r²SCAN+SOC predicts that free holes in Mg4BaSi3 (P4/mmm) (remark: The undoped crystal's own electrons and holes change the coefficient by 10 μV/K or more up to 10²¹ per cm³ at 300 K, up to 10²¹ at 600 K and up to 10²¹ at 900 K, and the second set's often at heavier doping and lower temperature too. Those values hang on the overlap, and on giving electrons and holes the same relaxation time. r2SCAN can close a real gap. HSE06 gives these bands no gap) has a Seebeck coefficient at 900 K (doping 1e+18 per cm³) of 42 μV/K, a Seebeck coefficient at 900 K (doping 1e+19 per cm³) of 43 μV/K, a Seebeck coefficient at 900 K (doping 1e+20 per cm³) of 54 μV/K and a Seebeck coefficient at 900 K (doping 1e+21 per cm³) of 88 μV/K.